First-principles data

## HfNiP in No. 187
HSE06 results
average DOS within approximately ±0.2 eV of the Fermi level: 0.428 states/eV per atom
mean Fermi speed: 5.274 10⁵ m/s

## Ag3Cd in No. 221
LDA results
average DOS within approximately ±0.2 eV of the Fermi level: 0.260 states/eV per atom
mean Fermi speed: 12.78 10⁵ m/s

## Y4SeTe5 in No. 12, -1.2% biaxial strain in the (010) plane
PBEsol results
average DOS within approximately ±0.2 eV of the Fermi level: 0.180 states/eV per atom
strain energy Es: 2.068 meV per atom
average in-plane stress (σxx + σyy)/2 (tensile > 0): -0.859 GPa

## Lu3As2S in No. 164
LDA results
average DOS within approximately ±0.2 eV of the Fermi level: 0.230 states/eV per atom

## L12 VCo3
HSEsol results
average DOS within approximately ±0.2 eV of the Fermi level: 0.302 states/eV per atom
mean Fermi speed: 4.717 10⁵ m/s

## Pb2HgSe3 in No. 71
BLYP results
average DOS within approximately ±0.2 eV of the Fermi level: 0.155 states/eV per atom

## PtAuAg2 in No. 166, -1.2% uniaxial strain along [0001]
r²SCAN results
average DOS within approximately ±0.2 eV of the Fermi level: 0.328 states/eV per atom
mean Fermi speed: 9.997 10⁵ m/s
uniaxial tensile stress (negative in compression): -1.833 GPa

## CoPtCuAl3 in No. 25
SCAN+rVV10 results
average DOS within approximately ±0.2 eV of the Fermi level: 0.604 states/eV per atom
spin polarization P close to the Fermi level: -46.48 %
largest local magnetic moment (spin contribution): 1.849 μ_B